Simulation summary

compound; space group; functional; largest ω_LO among the polar modes [cm-1]
GaGeAsSe; P3m1; r2SCAN and r2SCAN+rVV10; 318
CsAlH4; Pnma; r²SCAN; 1807
Ba3Al2F12; Pnnm; r²SCAN; 701
TiGeTe6; C2/m; r2SCAN and r2SCAN+rVV10; 292
BaV2SiO8; P-3; r²SCAN; 1008
Rb2KHoF6; P21/c; r²SCAN; 441
BaWO4; I41/amd; r²SCAN; 913
Ba2SrAl2P4; C2/m; r2SCAN and r2SCAN+rVV10; 457
YCu3S3; P-31m; r²SCAN; 315
β-MnO2; -; r2SCAN+U and HSE06; 832
AcBr3; P63/m; r2SCAN and r2SCAN+rVV10; 164
Ba6N2Te3; R-3c; r2SCAN and r2SCAN+rVV10; 389
Ga(IO3)3; P63; r²SCAN; 843
Pt2SnS6; C2/m; r2SCAN and r2SCAN+rVV10; 356
CdBeSe2; I-42d; r²SCAN; 503
C22H24CuN4O4; P-1; r2SCAN+rVV10 and HSE06; 3252
Zn2VN3; Cmc21; r²SCAN; 872
ordered InTe0.5Se0.5; P-6m2; r2SCAN and r2SCAN+rVV10; 191
CrWO3; P21/c; r2SCAN+U and HSE06; 702